Simulation summary

Q: What does r²SCAN+rVV10 give for YCuBr4 (I41/a)?
A: The unit cell volume is 619.9 Å³ and the number of atoms in the cell is 24.

Q: What does GAM give for monoclinic YW₅ (P2/m, monoclinic)?
A: The unit cell volume is 103.3 Å³, the number of atoms in the cell is 6 and the volume per atom is 17.22 Å³.

Task: estimate the LDA result for Te2Se (P-3m1).
Answer: unit cell volume 81.14 Å³ and number of atoms in the cell 3

Q: What does r²SCAN+U give for monoclinic CuFe₇O₁₂ (C2, monoclinic)?
A: The unit cell volume (Z = 2) is 432.4 Å³ and the volume per atom is 10.81 Å³.

Task: estimate the revPBE+D3(BJ) result for wurtzite BeTe.
Answer: unit cell volume (4 atoms) 85.33 Å³ and volume per atom 21.33 Å³

Q: What does PBEsol give for SnAl2HfO6 (R3)?
A: The unit cell volume (hexagonal axes) is 317.8 Å³, the number of atoms in the cell is 30 and the volume per atom is 10.59 Å³.

Task: estimate the PET-OMAD-S+D3(BJ) (machine-learned potential) result for monoclinic Sn₅S₇Se₃ (Cm, monoclinic).
Answer: unit cell volume 654.0 Å³, number of atoms in the cell 30 and volume per atom 21.80 Å³

Q: What does PET-OMAD-S (machine-learned potential) give for hexagonal Ca₃Au₂AgTl₃ (P-62m, hexagonal)?
A: The unit cell volume (9 atoms) is 212.8 Å³.